{"formula": "Rb3K4O2I3", "sg": "Immm", "xc": "r2SCAN+rVV10 shifted to the HSE06 gap", "refractive index at long wavelengths": 1.71, "electronic permittivity": 2.94, "refractive index at 589 nm": 1.79, "birefringence at long wavelengths": 0.018, "birefringence at 589 nm": 0.057, "onset of direct absorption at 1 per μm [eV]": 2.42}
{"formula": "HgS4Zn3", "sg": "Pmn2_1", "xc": "r²SCAN", "remark": "signs depend on the cell's orientation", "Pockels coefficient (r33) [pm/V]": -3.93, "Pockels coefficient (r13) [pm/V]": 2.22, "Pockels coefficient (r51) [pm/V]": 2.03, "Pockels coefficient (r23) [pm/V]": 1.94, "Pockels coefficient (r42) [pm/V]": 1.80}
{"formula": "GeHfLiRh", "sg": "F-43m", "xc": "GGA-PBEsol", "shear modulus (Hill average) [GPa]": 71.50, "Young's modulus (Hill average) [GPa]": 185.6, "elastic constant C11 [GPa]": 207.7, "elastic constant C12 [GPa]": 125.4, "elastic constant C44 [GPa]": 103.5}
{"formula": "Sc2S3", "sg": "C2/c", "case": "at 600 K", "xc": "r²SCAN", "cubic forces at classical thermal displacements percent of harmonic": 24, "four phonon percent of heat carrying phonons scattering": 10, "tunnelling percent of conductivity": 14}